First-principles data

Q: What does G0W0@r²SCAN give for Ca2Ta2O7 [Fd-3m]?
A: The calculated fundamental band gap from G₀W₀ is 4.62 eV.

Task: estimate the DFT (r2SCAN) result for intermetallic RhPd5In6 [Cmmm].
Answer: real dielectric function ε1(633 nm) -2.4 and imaginary relative permittivity (2nk) at 633 nm 5.2

Task: estimate the r²SCAN with HSE06 band edges result for a vacant yttrium site in Y4GeO8 [Pnma] (site 4c at 0.22 0.25 0.03, in the growth that favours it most).
Answer: defect formation energy ΔHD,q (q = +1, EF = EV) 5.28 eV, defect formation energy ΔHD,q (q = 0, EF = EV) 5.88 eV, defect formation energy ΔHD,q (q = -2, EF = EV) 8.15 eV and defect formation energy ΔHD,q (q = -3, EF = EV) 9.97 eV

Task: estimate the r²SCAN+rVV10 result for C17H16N2O3 [P-1].
Answer: energy above the convex hull 272 meV per atom, E_coh 5.00 eV atom⁻¹ and mass per unit volume 1.47 g/cm^3

Q: What does HSEsol give for intermetallic Sc4FeZn3 [P4/mmm]?
A: The mean density of states in a window of roughly ±0.2 eV centred on EF is 0.502 states/eV per atom.

Q: What does DFT (r2SCAN) give for Mg3RhPt2In3 [P-62m]?
A: The maximum ρλ over the transport axes is 17.9 ×10⁻¹⁶ Ω m².

Q: What does r²SCAN+rVV10 give for MgHg2Cd2Te5 [I-4m2] (at 300 K)?
A: The lattice contribution to the thermal conductivity parallel to a is 0.76 W/m·K, the κ_lat (b axis) is 0.76 W/m·K and the c-axis phonon thermal conductivity kph is 0.53 W/m·K.

Task: estimate the r²SCAN+rVV10 result for the cesium calcium bromide CsCa2Br5 [Immm].
Answer: calculated energy band gap 4.38 eV

Q: What does DFT (r2SCAN) give for Y2CoSn3 [Cm]?
A: The EPC constant λ is 0.491 and the electron MFP at 300 K is 3.364 nm.

Task: estimate the DFT (r2SCAN) result for VW2Mo2 [R-3m].
Answer: Fermi-level density of states g(EF) in the presence of SOC 0.44 per eV per atom

Task: estimate the MACE-MPA-0 (machine-learned potential) result for the barium yttrium carbide Ba5YC6 [C2/m].
Answer: compression modulus 42 GPa

Q: What does DFT (r2SCAN) give for intermetallic Sr2Ag5In4 [Fmmm]?
A: The reflectance (λ = 450 nm) is 60 %, the reflectance (λ = 550 nm) is 61 %, the reflectance (λ = 633 nm) is 63 % and the reflectance (λ = 650 nm) is 64 %.